LDA predicts that CoSn [Pm-3m] (remark: another spin order may be lower) has a total magnetic moment per formula unit of 0.65 μB. r²SCAN gives C2GaMn6Si [Fm-3m] a total magnetic moment per formula unit of 0.00 μB.